DFT results

[r²SCAN] trigonal Zr4As3P (space group P-3m1): mean Bader charge (Zr) = 1.67 e, mean Bader charge (As) = -1.59 e, mean Bader charge (P) = -1.89 e
[r²SCAN] tetragonal CuPd6Sc (space group P4/mmm): mean Bader charge (Sc) = 1.67 e, mean Bader charge (Pd) = -0.33 e, mean Bader charge (Cu) = 0.30 e
[r²SCAN] K2UW2O10 (space group Pnma): mean Bader charge (K) = 0.89 e, mean Bader charge (U) = 3.06 e, mean Bader charge (W) = 3.10 e, mean Bader charge (O) = -1.11 e
[r2SCAN+rVV10] monoclinic ScFr3S3 (space group C2/m): mean Bader charge (Fr) = 0.79 e, mean Bader charge (Sc) = 1.79 e, mean Bader charge (S) = -1.39 e